First-principles data

* CsCl-type LaZn (space group Pm-3m): PBEsol volume of the conventional unit cell 50.22 Å³, number of atoms in the cell 2
* Li4NiH4 (space group #86): r²SCAN volume of the conventional unit cell (18 atoms) 151.0 Å³
* In3Te (space group #44): HSE06 volume of the conventional unit cell 236.0 Å³, number of formula units Z 2
* ScNbC2 (space group R-3m): PBEsol volume of the conventional unit cell (hexagonal axes, 12 atoms) 137.7 Å³